First-principles data

OFR2 run on LaCo₂PtAl₂ in Cccm, orthorhombic finished: enthalpy of formation = -0.6 eV/atom
MS0 run on SnGe₂O₆ in Ima2, orthorhombic (remark: doubtful: it includes the strain energy of another functional's geometry) finished: enthalpy of formation = -1.6 eV/atom
HSE06 hybrid DFT run on TiCo₂Rh in P4/mmm, tetragonal (remark: doubtful: it includes the strain energy of another functional's geometry) finished: enthalpy of formation = -0.1 eV/atom
HSE06 hybrid DFT run on delta-yttrium sulfide in P2₁/m, monoclinic finished: enthalpy of formation = -2.3 eV/atom; vs experimental value: formation enthalpy -1180 kJ/mol (298 K)
r2SCAN meta-GGA run on Ba2Mg3GaGe4 in P-4m2 finished: enthalpy of formation = -0.5 eV/atom
HSE06 hybrid DFT run on LaGdGa₂Al₆ in Amm2, orthorhombic finished: enthalpy of formation = -0.4 eV/atom
r2SCAN meta-GGA run on La₈CoRu₂ in C2/m, monoclinic finished: enthalpy of formation = -0.2 eV/atom
r2SCAN+rVV10 run on MgAu₂ in I4/mmm, tetragonal finished: enthalpy of formation = -0.4 eV/atom